We ran DFT-r2SCAN on Eu2BiS4 in Pnma, #62 and found that its shear modulus is 33.4 GPa, its Young's modulus is 85.2 GPa, its Poisson ratio is 0.27, its density is 6.22 g/cm³, its hydrostatic bulk modulus is 62.6 GPa and its universal anisotropy index is 0.07.

When CuCo3Sn2S8 in Imm2, #44 is calculated with DFT-r2SCAN, the shear modulus is 49.5 GPa, the Young's modulus is 125 GPa, the Poisson ratio is 0.27, the density is 4.89 g/cm³, the hydrostatic bulk modulus is 89.2 GPa and the universal anisotropy index is 0.24.

We ran DFT-r2SCAN on Rh2HfSi in Cmcm, #63 and found that its shear modulus is 67.9 GPa, its Young's modulus is 184 GPa, its Poisson ratio is 0.36, its density is 11.3 g/cm³, its hydrostatic bulk modulus is 216 GPa and its universal anisotropy index is 3.7.

When Pb3AlF9·H2O in P-1 is calculated with DFT-r2SCAN, the shear modulus is 22.5 GPa, the Young's modulus is 59.6 GPa, the Poisson ratio is 0.32, the density is 6.73 g/cm³, the hydrostatic bulk modulus is 54.6 GPa and the universal anisotropy index is 0.88.

We ran r²SCAN+rVV10 on InSb2Te4 in R-3m, #166 and found that its shear modulus is 14.2 GPa, its Young's modulus is 37.6 GPa, its Poisson ratio is 0.32, its density is 6.49 g/cm³, its hydrostatic bulk modulus is 33.0 GPa and its universal anisotropy index is 2.4.

When V2Fe3Ge2 in R3m is calculated with DFT-r2SCAN, the shear modulus is 121 GPa, the Young's modulus is 309 GPa, the Poisson ratio is 0.27, the density is 7.99 g/cm³, the hydrostatic bulk modulus is 227 GPa and the universal anisotropy index is 0.02.

We ran DFT-PBEsol on HfTaGe2As2 in P4mm and found that its shear modulus is 91 GPa and its Young's modulus is 224 GPa.

When SrPt3O4 in Pm-3n, #223 is calculated with DFT-r2SCAN, the shear modulus is 70.3 GPa, the Young's modulus is 189 GPa, the Poisson ratio is 0.34, the density is 12.1 g/cm³, the hydrostatic bulk modulus is 199 GPa and the universal anisotropy index is 0.05.

We ran DFT-r2SCAN on HfIr3Al2 in P4/mmm and found that its shear modulus is 122 GPa, its Young's modulus is 313 GPa, its Poisson ratio is 0.29, its density is 15.3 g/cm³, its hydrostatic bulk modulus is 243 GPa and its universal anisotropy index is 0.16.

We ran DFT-r2SCAN on Hf4NiP in P4/mcc and found that its shear modulus is 68.8 GPa, its Young's modulus is 179 GPa, its Poisson ratio is 0.30, its density is 12.5 g/cm³, its hydrostatic bulk modulus is 147 GPa and its universal anisotropy index is 0.33.

We ran DFT-r2SCAN on ScAl7N8 in Cm, #8 and found that its shear modulus is 109 GPa and its Young's modulus is 276 GPa.

We ran r²SCAN+rVV10 on scheelite-type AgTcO4 and found that its shear modulus is 17 GPa and its Young's modulus is 47 GPa.

We ran DFT-r2SCAN on SrMgRuGa2 in P4/mmm, #123 and found that its shear modulus is 28.2 GPa, its Young's modulus is 74.6 GPa, its Poisson ratio is 0.32, its density is 5.13 g/cm³, its hydrostatic bulk modulus is 70.5 GPa and its universal anisotropy index is 13.

We ran DFT-r2SCAN on MnPt5Si in P4/mmm, #123 and found that its shear modulus is 85.2 GPa, its Young's modulus is 227 GPa, its Poisson ratio is 0.33, its density is 16.5 g/cm³, its hydrostatic bulk modulus is 222 GPa and its universal anisotropy index is 0.39.

We ran DFT-r2SCAN on PuCu2Si2 in I4/mmm and found that its shear modulus is 82.0 GPa, its Young's modulus is 200 GPa, its Poisson ratio is 0.22, its density is 8.96 g/cm³, its hydrostatic bulk modulus is 120 GPa and its universal anisotropy index is 0.20.

We ran r²SCAN+rVV10 on YAlS3 in Pnma, #62 and found that its shear modulus is 45 GPa and its Young's modulus is 117 GPa.

We ran DFT-r2SCAN on Sc2Cu2Si3 in Cmcm, #63 and found that its shear modulus is 84.5 GPa, its Young's modulus is 207 GPa, its Poisson ratio is 0.22, its density is 4.66 g/cm³, its hydrostatic bulk modulus is 125 GPa and its universal anisotropy index is 0.09.

We ran DFT-r2SCAN on TiFeRuSn in F-43m, #216 and found that its shear modulus is 108 GPa, its Young's modulus is 270 GPa, its Poisson ratio is 0.25, its density is 9.20 g/cm³, its hydrostatic bulk modulus is 177 GPa and its universal anisotropy index is 0.01.

When NiAs-type PtSb in P63/mmc is calculated with DFT-r2SCAN, the shear modulus is 33.0 GPa, the Young's modulus is 91.8 GPa, the Poisson ratio is 0.39, the density is 12.6 g/cm³, the hydrostatic bulk modulus is 137 GPa and the universal anisotropy index is 0.56.

We ran DFT-r2SCAN on Ba2Al7Ge in P-4m2, #115 and found that its shear modulus is 36.8 GPa, its Young's modulus is 90.2 GPa, its Poisson ratio is 0.22, its density is 3.77 g/cm³, its hydrostatic bulk modulus is 54.4 GPa and its universal anisotropy index is 0.23.

We ran DFT-r2SCAN on Hf3Al3C in Fd-3m, #227 and found that its shear modulus is 90 GPa and its Young's modulus is 223 GPa.

When YFeC in P42/mmc, #131 is calculated with DFT-r2SCAN, the shear modulus is 62.8 GPa, the Young's modulus is 160 GPa, the Poisson ratio is 0.27, the density is 5.43 g/cm³, the hydrostatic bulk modulus is 117 GPa and the universal anisotropy index is 1.2.

When SrRuVO6 in P3, #143 is calculated with DFT-r2SCAN, the shear modulus is 43.7 GPa, the Young's modulus is 115 GPa, the Poisson ratio is 0.31, the density is 4.64 g/cm³, the hydrostatic bulk modulus is 94.2 GPa and the universal anisotropy index is 1.3.

We ran DFT-r2SCAN on CaLa2HfO6 in P21/c and found that its shear modulus is 67.5 GPa, its Young's modulus is 175 GPa, its Poisson ratio is 0.29, its density is 6.79 g/cm³, its hydrostatic bulk modulus is 141 GPa and its universal anisotropy index is 0.14.